Calculated properties

rev-vdW-DF2 predicts that WMoRe₂Te₈ (space group Imm2) has a unit cell volume (24 atoms) of 614.7 Å³.

PET-OMAD-S (machine-learned potential) gives Mg₄TiSiO₈ (space group F-43m) a cell volume (56 atoms) of 560.2 Å³.

r²SCAN+U gives ZnPaMo₂O₈ (space group I-4) a unit cell volume of 271.7 Å³ and a number of formula units Z of 2.

r2SCAN predicts that Tl₂SiF₆ (thallium(I) hexafluorosilicate) (space group Fm-3m) has a cell volume V (36 atoms) of 601.9 Å³ and a volume per atom of 16.72 Å³.

PBE+D4 gives LuPO₄ (lutetium orthophosphate) (space group P6₂22) a unit-cell volume (Z = 3) of 248.2 Å³ and a volume per atom of 13.79 Å³.

HSE06 gives Cu2Au6In (space group Immm) a volume of the unit cell of 303.3 Å³ and a number of formula units Z of 2.

r²SCAN+rVV10 predicts that CdI2-type hafnium disulphide has a unit-cell volume of 67.11 Å³ and a number of formula units Z of 1.

r2SCAN predicts that KUTaO₆ (space group Imma) has a cell volume V of 626.0 Å³, a number of atoms in the cell of 36 and a volume per atom of 17.39 Å³.

PBEsol gives TiMo₂AlC₂ MAX phase a volume of the unit cell (Z = 2) of 142.5 Å³.

PBEsol predicts that Ga₃AlO₆ (space group R3) has a unit cell volume (hexagonal axes, 30 atoms) of 282.9 Å³ and a volume per atom of 9.430 Å³.

PBEsol gives BaInAl3 (space group F222) a volume of the conventional unit cell of 487.2 Å³ and a number of formula units Z of 4.

r2SCAN predicts that BiCo2O6 (space group P-31m) has a conventional cell volume of 94.50 Å³ and a number of formula units Z of 1.

PET-OMat-S (machine-learned potential) gives Sc₄AlGaN₆ (space group C2/m) a cell volume V of 259.5 Å³ and a number of formula units Z of 2.

GFN1-xTB (tight binding) predicts that Sn₃Si₅ (space group Cm) has a unit-cell volume of 407.3 Å³ and a number of atoms in the cell of 16.

HSE06 gives LiTlSe₂ (space group I-42d) a conventional cell volume of 435.3 Å³ and a number of atoms in the cell of 16.

r2SCAN predicts that TaMn₂Ga₅ (space group I4/mmm) has a unit-cell volume of 235.2 Å³ and a number of formula units Z of 2.